DFT results

When the (103) surface of ScMn2Ga5 (I4/mmm) (ending in half a plane of Ga over half a plane of Sc, half a plane of Ga and Mn) is calculated with r2SCAN meta-GGA, the surface energy σ is 1.39 J/m2. We ran r2SCAN meta-GGA on the 119Sn Mössbauer spectrum of HoCoSn (Pnma) and found that its Sn isomer shift relative to CaSnO$_3$ or SnO$_2$ is 1.61 mm/s, its Sn Mössbauer ΔE$_Q$ is -0.48 mm/s, its tin electric field gradient (V$_{zz}$) is 5.53 ×10²¹ V/m² and its EFG asymmetry parameter η at the Sn site is 0.57. When α-Zn2V2O7 (C2/c) (at 300 K) is calculated with r2SCAN meta-GGA, the median mean free path of heat carriers is 16 nm, the median group velocity of heat-carrying phonons is 2.5 km s⁻¹ and the median τ$_{ph}$ (heat carriers) is 5.9 ps. When Cu2InAlSeS3 (P1) is calculated with r2SCAN+rVV10, the calculated band-gap energy is 1.04 eV. When PdPtCuAu (P4mm) is calculated with r2SCAN meta-GGA, the 5d orbital population per Au atom (occupied states) is 9.7 and the centre of gravity of the occupied Au 5d states with respect to the Fermi energy is -4.40 eV. When KCr$_5$O$_8$ (No. 12) is calculated with r2SCAN+U shifted to the HSE06 gap, the direct-transition absorption onset at α = 1 × 10⁴ cm⁻¹ is 4.53 eV, the calculated E$_{onset}$ − E$_g$ is 0.25 eV, the direct-transition absorption onset at α = 10 × 10⁴ cm⁻¹ is 4.84 eV, the coefficient of direct absorption for 589 nm light is 0.00 per μm and the η$_{max}$ of an ideal 0.5 μm thick solar cell (direct transitions only) is 0.0 %. We ran r2SCAN meta-GGA on MnCoAs (Pnma) and found that its magnetic moment is 1.03 μB per atom. We ran DFT-LDA on K$_3$OBr (No. 127) (remark: doubtful: it includes the strain energy of another functional's geometry) and found that its E$_{form}$ is -1.56 eV per atom.